Calculated properties

According to r2SCAN, K2LuIO6 (Fm-3m) has a highest-frequency O NQR line of 2.76 MHz.
At the r2SCAN level, LiBa2CuH6 (Fm-3m) shows a highest-frequency H NQR line of 0.0071 MHz.